{"compound": "WF5", "space_group": "C2/c", "method": "r²SCAN+U+rVV10", "net magnetization [T]": 0.15}
{"compound": "ordered NaI₀.₈Cl₀.₂", "space_group": "I4/mmm", "method": "r²SCAN+rVV10", "electric field gradient Vzz at Cl [×10²¹ V/m²]": -0.151, "EFG asymmetry parameter η at the Cl site": 0.00, "magnitude of the Cl quadrupole coupling constant [MHz]": 0.299, "highest NQR transition frequency for Cl [MHz]": 0.149}
{"compound": "FeAl₂F₉", "space_group": "P3̄m1", "method": "r²SCAN+U", "energy offset ΔE to the next same-spin valence band [eV]": 0.00}
{"compound": "Ge₂VF₈", "space_group": "P1̄", "method": "HSE", "largest absolute integrated magnetization in any V atomic sphere [Bohr magnetons]": 0.77}